According to r²SCAN, Mg4Au2Ga3 (space group P-1, triclinic) has a L* of 88, an a* value of -1, a b* coordinate in CIELAB colour space of 0.00 and a CIELAB chroma of 1. According to r²SCAN, Mg2ZrRh3 (space group P4/mmm, tetragonal) has a L* of 76, an a* value of 2, a b* coordinate in CIELAB colour space of 5 and a CIELAB chroma of 5. According to r2SCAN+rVV10, AgInS2 (space group P3m1, trigonal) has a L* of 53, an a* value of 1, a b* coordinate in CIELAB colour space of -5 and a CIELAB chroma of 5. At the r²SCAN level, BaRuGa2Al (space group P4/mmm, tetragonal) shows a L* of 72, an a* value of -2, a b* coordinate in CIELAB colour space of 1 and a CIELAB chroma of 3.